DFT results

r²SCAN shifted to the HSE06 gap run on KCsTeF6 in P3 finished: no(589 nm) = 1.57, refractive index along the c axis at 589 nm = 1.49
r²SCAN+rVV10 shifted to the HSE06 gap run on C30H24CoN4O14 in P-1 finished: index of refraction at 589 nm along a principal axis tilted 25° from a = 1.56, index of refraction at 33° to the b-axis for a wavelength of 589 nm = 1.84, n at 589 nm along the indicatrix axis 41° from the crystallographic c axis = 2.35
r²SCAN shifted to the HSE06 gap+SOC run on BiPbAgF6 in P-31c finished: no(589 nm) = 1.78, refractive index along the c axis at 589 nm = 1.74
r²SCAN+rVV10 shifted to the HSE06 gap run on FrCuCl6 in P-1 finished: index of refraction at 19° to the b-axis for a wavelength of 589 nm = 1.64, n at 589 nm along the indicatrix axis 46° from the crystallographic c axis = 2.11, index of refraction at 589 nm along a principal axis tilted 44° from a = 2.31
r²SCAN+U shifted to the HSE06 gap run on K2NiF4-type CoLa2O4 finished: no(589 nm) = 2.23, refractive index along the c axis at 589 nm = 2.28
r²SCAN shifted to the HSE06 gap run on LiPrC2O6 in C2/c finished: n at 589 nm along the indicatrix axis 7° from the crystallographic c axis = 1.63, refractive index for 589 nm light polarised parallel to the b-axis = 1.76, refractive index at 589 nm for light polarized almost perpendicular to the bc plane = 1.79
r²SCAN+rVV10 shifted to the HSE06 gap run on NpBr4Cl2 in P-1 finished: index of refraction at 589 nm along a principal axis tilted 29° from a = 2.91, index of refraction at 56° to the b-axis for a wavelength of 589 nm = 3.01, refractive index at 589 nm nearly normal to the ab plane = 3.46
r²SCAN shifted to the HSE06 gap run on ZnAg2Ba2O2Se2 in Cmce finished: refractive index at 589 nm for light polarized along a = 2.74, refractive index for 589 nm light polarised parallel to the b-axis = 2.69, refractive index along the c axis at 589 nm = 2.69
r²SCAN shifted to the HSE06 gap+SOC run on Ga2PbSb2O7 in R32 finished: no(589 nm) = 2.08, refractive index along the c axis at 589 nm = 2.01
r²SCAN+rVV10 shifted to the HSE06 gap run on ordered CdBr0.5Cl1.5 in Pm finished: refractive index at 589 nm normal to the bc plane = 1.90, refractive index along the c axis at 589 nm = 1.93, refractive index for 589 nm light polarised parallel to the b-axis = 1.94
r²SCAN shifted to the HSE06 gap run on Zn2P2S7 in C2 finished: index of refraction at 589 nm along a principal axis tilted 27° from a = 2.42, refractive index for 589 nm light polarised parallel to the b-axis = 2.43, n at 589 nm along the indicatrix axis 11° from the crystallographic c axis = 2.48
r²SCAN+rVV10 shifted to the HSE06 gap run on Pb2HgO2Br2 in C2/m finished: refractive index at 589 nm nearly normal to the ab plane = 2.38, refractive index for 589 nm light polarised parallel to the b-axis = 2.43, index of refraction at 589 nm along a principal axis tilted 10° from a = 2.50
r²SCAN+rVV10 shifted to the HSE06 gap run on ZrPbCl6 in C2/m finished: refractive index for 589 nm light polarised parallel to the b-axis = 1.96, n at 589 nm along the indicatrix axis 24° from the crystallographic c axis = 2.07, index of refraction at 589 nm along a principal axis tilted 39° from a = 2.14
r²SCAN+rVV10 shifted to the HSE06 gap run on C9H7BrO2 in P1 finished: refractive index at 589 nm for light polarized along a = 1.70, index of refraction at 45° to the b-axis for a wavelength of 589 nm = 1.79, n at 589 nm along the indicatrix axis 40° from the crystallographic c axis = 2.07
r²SCAN+rVV10 shifted to the HSE06 gap run on sodium tetrabromogallate (NaGaBr4) in Pnma finished: refractive index at 589 nm for light polarized along a = 1.83, refractive index for 589 nm light polarised parallel to the b-axis = 1.81, refractive index along the c axis at 589 nm = 1.82
r²SCAN+rVV10 shifted to the HSE06 gap run on Cs2Y2UTe6 in C2/m finished: refractive index at 589 nm normal to the ab plane = 2.41, index of refraction at 589 nm along a principal axis tilted 40° from a = 2.77, index of refraction at 40° to the b-axis for a wavelength of 589 nm = 2.81
r²SCAN shifted to the HSE06 gap run on Y3MnAlS7 in P63 finished: no(589 nm) = 2.57, refractive index along the c axis at 589 nm = 2.63
r²SCAN shifted to the HSE06 gap run on NaBaP3O9·3H2O in P-1 finished: index of refraction at 40° to the b-axis for a wavelength of 589 nm = 1.52, n at 589 nm along the indicatrix axis 17° from the crystallographic c axis = 1.53, index of refraction at 589 nm along a principal axis tilted 32° from a = 1.56
r²SCAN+U+rVV10 shifted to the HSE06 gap run on Co2KSbCl8 in R-3 finished: no(589 nm) = 1.99, refractive index along the c axis at 589 nm = 2.02